Within r2SCAN+rVV10, vacancy-ordered double perovskite cesium chlorostannate (#225) is found to have an electron effective mass of 0.57 m0.

Within DFT (PBEsol), caesium manganese bromide (#221) is found to have an electron effective mass of 0.77 m0.

F6PmRb3 (#14) was studied in r2SCAN meta-GGA, where its electron effective mass equals 0.54 m0.

Within r2SCAN meta-GGA, Ca2CmO4 (#55) is found to have an electron effective mass of 2.90 m0.

CuInSTe (#24) was studied in r2SCAN+rVV10, where its electron effective mass equals 0.07 m0.

Within r2SCAN meta-GGA, IrNd3O7 (#14) is found to have an electron effective mass of 7.20 m0.

Within DFT-LDA, chalcopyrite CuAlSe2 (I-42d) (+3% biaxial strain in the (100) plane) is found to have an electron effective mass of 0.11 m0.

Within DFT (PBEsol), Fr2Pd3Te4 (#69) (remark: doubtful) is found to have an electron effective mass of 0.60 m0.

Within r2SCAN meta-GGA, KBiIF3 (C2/m) is found to have an electron effective mass of 1.20 m0.

Within HSE06 hybrid DFT, GaB2P2Sb (P3m1) is found to have an electron effective mass of 0.32 m0.

Within DFT (PBEsol), GeN8Sc6Zn (#111) is found to have an electron effective mass of 0.44 m0.

B2HfO6Sr (#167) was studied in r2SCAN+D3(BJ) (remark: doubtful), where its electron effective mass equals 0.91 m0.

A sheet of AlPSiS (P3m1) (1 layer) was studied in HSE06+D3, where its electron effective mass equals 0.79 m0.

Ca4MgTe5 (#166) was studied in r2SCAN+rVV10, where its electron effective mass equals 0.41 m0.

C10H10Cl2N2 (#2) was studied in r2SCAN+rVV10, where its electron effective mass equals 5.80 m0.

S5SnTeW2 (#8) was studied in r2SCAN+rVV10, where its electron effective mass equals 1.60 m0.